Within r2SCAN, Ir4AgCu (space group Amm2) (+2.4% uniaxial strain along [010]) is found to have a cell length a of 4.454 angstrom, a b lattice parameter of 8.239 angstrom, a c-axis length of 4.729 angstrom, a crystal density of 17.99 g/cm^3, a nearest-neighbor distance averaged over all atoms of 2.646 angstrom and a shortest Ag nearest-neighbour distance of 2.691 angstrom. FeHf8Te6 (space group Pmmn) was studied in r2SCAN, where its calculated band gap in the presence of spin-orbit coupling equals 0.00 eV.